{"formula": "Ga2Se2Te", "sg": "I4_1md, No. 109", "case": "V_Ga center", "xc": "r²SCAN+rVV10 with HSE06 band edges", "free-to-bound emission linewidth at room temperature (hole capture in charge state -2) [eV]": 0.50}
{"formula": "GaLaOS2", "sg": "Pbcm, No. 57", "case": "V_O center", "xc": "r²SCAN with HSE06 band edges", "remark": "further charges may be stable", "free-to-bound emission linewidth at room temperature (hole capture in charge state -2) [eV]": 0.41}
{"formula": "Y3InO6", "sg": "R-3", "case": "Mg on In's site, site 3a at 0 0 0", "xc": "r²SCAN with HSE06 band edges", "emission bandwidth at room temperature for electron capture by a center of charge 0 [eV]": 0.65}
{"formula": "BiGaO6Te", "sg": "P312, No. 149", "case": "Pb_Bi center", "xc": "r²SCAN with HSE06 band edges", "emission bandwidth at room temperature for electron capture by a center of charge 0 [eV]": 0.54}
{"formula": "SrSc2(SeO3)4", "sg": "P-1", "case": "Sm on Sr's site", "xc": "r²SCAN with HSE06 band edges", "free-to-bound emission linewidth at room temperature (hole capture in charge state -1) [eV]": 0.70}
{"formula": "Mg6SeS5", "sg": "C2/m", "case": "Se vacancy", "xc": "r²SCAN with HSE06 band edges", "free-to-bound emission linewidth at room temperature (hole capture in charge state +1) [eV]": 0.54}
{"formula": "ordered BaSe0.8S0.2", "sg": "Immm, No. 71", "case": "V_S center", "xc": "r²SCAN+rVV10 with HSE06 band edges", "remark": "further charges may be stable", "free-to-bound emission linewidth at room temperature (hole capture in charge state +1) [eV]": 0.43}
{"formula": "chalcopyrite copper aluminium diselenide", "sg": "I-42d, No. 122", "case": "Al_i center", "xc": "r²SCAN with HSE06 band edges", "free-to-bound emission linewidth at room temperature (hole capture in charge state -1) [eV]": 0.35}
{"formula": "beta-trisilicon tetranitride", "sg": "P6_3/m, No. 176", "case": "Ag_i center", "xc": "r²SCAN with HSE06 band edges", "free-to-bound emission linewidth at room temperature (hole capture in charge state 0) [eV]": 0.64}
{"formula": "luzonite-type In0.25Ga0.75N", "case": "N_Ga center", "xc": "r²SCAN with HSE06 band edges", "emission bandwidth at room temperature for electron capture by a center of charge +2 [eV]": 0.40}
{"formula": "GeO6Se2", "sg": "Pa-3, No. 205", "case": "F_O center", "xc": "r²SCAN with HSE06 band edges", "free-to-bound emission linewidth at room temperature (hole capture in charge state 0) [eV]": 0.72}
{"formula": "GeIrSe", "sg": "P21", "case": "Cl on Se's site, site 2a at 0.34 0.26 0.94", "xc": "r²SCAN with HSE06 band edges", "free-to-bound emission linewidth at room temperature (hole capture in charge state 0) [eV]": 0.27}
{"formula": "ordered Mg0.75Hg0.25Te", "sg": "P-43m, No. 215", "case": "V_Hg center", "xc": "r²SCAN+rVV10 with HSE06 band edges", "emission bandwidth at room temperature for electron capture by a center of charge -1 [eV]": 0.33}
{"formula": "InNbO4", "sg": "P2/c", "case": "interstitial O", "xc": "r²SCAN with HSE06 band edges", "remark": "further charges may be stable", "emission bandwidth at room temperature for electron capture by a center of charge -1 [eV]": 0.81}
{"formula": "Mg2SnSiAs4", "sg": "I-4", "case": "Sn on Mg's site, site 2a at 0 0 0", "xc": "r²SCAN+rVV10 with HSE06 band edges", "free-to-bound emission linewidth at room temperature (hole capture in charge state +1) [eV]": 0.25}
{"formula": "SrHfO3", "sg": "Pnma", "case": "N on O's site, site 8d at 0.22 0.54 0.72", "xc": "HSE", "remark": "further charges may be stable", "emission bandwidth at room temperature for electron capture by a center of charge 0 [eV]": 0.67}